Calculated properties

Task: estimate the r2SCAN result for SrAgScTeO6 (space group Pc).
Answer: unit cell volume (20 atoms) 250.6 Å³

Task: estimate the vdW-DF2 result for CdSrBaF₆ (space group Imm2, no. 44).
Answer: unit cell volume 312.8 Å³ and number of formula units Z 2